Compound	Space group	Theory	Result
In2Zr3OF12	R-3m	r²SCAN	formation energy relative to the convex hull 0.0 meV per atom; cohesive energy 5.51 eV atom⁻¹; density 4.82 g/cm^3
La3Ni8Ga	#160	r²SCAN	gallium electric field gradient (V_zz) -2.99 ×10²¹ V/m²; (V_xx − V_yy)/V_zz at the Ga site 0.00; Ga quadrupolar coupling constant C_Q (absolute value) 12.4 MHz; highest ν_NQR(Ga) 6.19 MHz
V2RhIr9	#123	r²SCAN	interband part of Im ε(ω) at a photon energy of 3 eV 24; interband part of Im ε(ω) at a photon energy of 5 eV 8.4
film of titanium nitride (001) on yttrium oxide (110) (bixbyite type)	-	r²SCAN+rVV10 with HSE06 band edges	n-type Schottky barrier 1.64 eV